DFT results

Within r2SCAN meta-GGA, hexagonal Pd3Pt3Zn [P63/m] is found to have a site moments (Pd) of 0.18 μB and a site moments (Pt) of 0.26 μB.